NpZr3N6 (R-3) was studied in r2SCAN, where its hole mass (along c) equals 17 m_e. K2TlPu3O12 (R-3m) was studied in r2SCAN, where its hole mass (in the ab plane) equals 5.2 m_e and its hole mass (along c) equals 2.1 m_e. Rb₆HgSe₄ (P6₃mc) was studied in r²SCAN+rVV10, where its hole mass (in the ab plane) equals 10 m_e and its hole mass (along c) equals 1.4 m_e. Within r²SCAN+rVV10, CsGeI₂Br (Cm) is found to have a hole mass (at 5° from a) of 0.085 m_e, a hole mass (along b) of 0.10 m_e and a hole mass (at 5° from the normal to the ab plane) of 0.27 m_e. CsK₂In₃F₁₂ (R3̄m) was studied in r2SCAN, where its hole mass (in the ab plane) equals 12 m_e and its hole mass (along c) equals 9.1 m_e. Ba₂BiFeSe₅ (Pnma) was studied in r²SCAN+rVV10, where its hole mass (along a) equals 6.8 m_e, its hole mass (along b) equals 12 m_e and its hole mass (along c) equals 15 m_e. K₃Rh₂IrO₆ (C2/m) was studied in r2SCAN, where its hole mass (along a) equals 4.4 m_e and its hole mass (along b) equals 4.4 m_e. Sr₅Ag₂F₁₂ (C2/m) was studied in r2SCAN, where its hole mass (along b) equals 8.3 m_e. K5ReO6 (C2/m) was studied in r2SCAN, where its hole mass (at 10° from the normal to the bc plane) equals 8.3 m_e, its hole mass (at 10° from c) equals 9.1 m_e and its hole mass (along b) equals 24 m_e. Within r2SCAN, Na3AgHf2Se6 (C2/m) is found to have a hole mass (at 9° from the normal to the bc plane) of 0.45 m_e, a hole mass (along b) of 0.55 m_e and a hole mass (at 9° from c) of 1.6 m_e. C₁₅H₁₇ClCuN₂O₂ (P1̄) was studied in r²SCAN+rVV10, where its hole mass (along [10−1]) equals 18 m_e and its hole mass (at 28° from [101]) equals 19 m_e. AcAlV₂O₈ (P3̄m1) was studied in r2SCAN, where its hole mass (in the ab plane) equals 1.4 m_e. Rb₄PbP₂Se₈ (Ibam) was studied in r²SCAN+rVV10, where its hole mass (along c) equals 2.1 m_e, its hole mass (along a) equals 5.8 m_e and its hole mass (along b) equals 9.8 m_e. Within r2SCAN, AgGa(SeO₄)₂ (P3̄) is found to have a hole mass (in the ab plane) of 5.3 m_e and a hole mass (along c) of 21 m_e. NaGe₃SbTe₅ (R3m) was studied in r²SCAN+rVV10, where its hole mass (in the ab plane) equals 0.37 m_e and its hole mass (along c) equals 0.74 m_e. Ca₃Er₂PuN₆ (C2/m) was studied in r2SCAN, where its hole mass (at 4° from a) equals 0.88 m_e, its hole mass (along b) equals 1.0 m_e and its hole mass (at 4° from the normal to the ab plane) equals 3.7 m_e. Within r2SCAN, Sr₃BN₃ (P4/mmm) is found to have a hole mass (in the ab plane) of 0.56 m_e. C₄H₁₂N₂O₁₀P₂V₂ (P2₁/c) was studied in r²SCAN+U+rVV10, where its hole mass (along b) equals 3.7 m_e and its hole mass (along c) equals 45 m_e. Within r²SCAN+rVV10, PdPuCl₆ (C2/m) is found to have a hole mass (along [10−1]) of 0.81 m_e and a hole mass (along [101]) of 13 m_e. Fr2WOCl5 (I4mm) was studied in r²SCAN+U+rVV10, where its hole mass (in the ab plane) equals 10 m_e and its hole mass (along c) equals 6.3 m_e. K₃BiBr₆ (P2₁/c) was studied in r²SCAN+rVV10, where its hole mass (at 5° from the normal to the ab plane) equals 2.8 m_e, its hole mass (at 5° from a) equals 6.2 m_e and its hole mass (along b) equals 11 m_e. C13H16N2O2 (Cc) was studied in r²SCAN+rVV10, where its hole mass (along b) equals 22 m_e and its hole mass (at 2° from the normal to the ab plane) equals 26 m_e. Within r²SCAN+rVV10, KTmSnCl₆ (P312) is found to have a hole mass (in the ab plane) of 6.5 m_e and a hole mass (along c) of 4.6 m_e. LiCaInN₂ (P2₁/c) was studied in r2SCAN, where its hole mass (at 18° from c) equals 0.58 m_e, its hole mass (along b) equals 1.5 m_e and its hole mass (at 18° from the normal to the bc plane) equals 1.7 m_e.